First-principles data

Formula	Space group	Method	Result
orthorhombic Li₂BeCl₄	Pnma	r²SCAN	position of the strongest infrared absorption band 501 cm^-1; IR intensity of the most intense mode 355 km/mol; sum of infrared (IR) band intensities 2576 km/mol; ωLO,max 641 cm^-1
hexagonal Ti₄GaC₂Bi	P-6m2	r²SCAN	Ti 3d partial density of states at the Fermi level per eV per Ti atom 0.61; Ga 4s partial density of states at the Fermi level per eV per Ga atom 0.020; Ga 4p partial density of states at the Fermi level per eV per Ga atom 0.15; C 2p partial density of states at the Fermi level per eV per C atom 0.037; Bi 6s partial density of states at the Fermi level per eV per Bi atom 0.028; Bi 6p partial density of states at the Fermi level per eV per Bi atom 0.31